DFT results

SrO₃ (Aea2, orthorhombic) by r2SCANh -> static dielectric constant ε_0 8.8